Computed values

* LiPtF6 in R-3, No. 148: DFT-PBE unit cell volume (hexagonal axes, Z = 3) 317.5 Å³, volume per atom 13.23 Å³
* Mg3TiCO3 in P4/mmm, No. 123: hybrid DFT (HSE06) unit cell volume (Z = 1) 76.64 Å³
* Zn2SSe in Pmn2_1, No. 31: DFT (r2SCAN) unit cell volume 337.4 Å³, number of atoms in the cell 16, volume per atom 21.09 Å³
* SrAlGeF in P4/nmm, No. 129: DFT (r2SCAN) unit cell volume (8 atoms) 158.5 Å³
* C26H8Cl2F14N2O4 in P-1, No. 2: SevenNet-l3i5+D3(BJ) (machine-learned potential) unit cell volume 645.6 Å³, number of formula units Z 1, volume per atom 11.53 Å³
* Sr2TiSnO6 in P4/mmm, No. 123: DFT-PBE unit cell volume 132.4 Å³, number of formula units Z 1, volume per atom 13.24 Å³
* Ca15PoS14 in P63/mmc: DFT (r2SCAN) unit cell volume 1425 Å³, number of atoms in the cell 60
* CoIr3Si4 in Pm: PET-OMat-S (machine-learned potential) unit cell volume (Z = 1) 110.4 Å³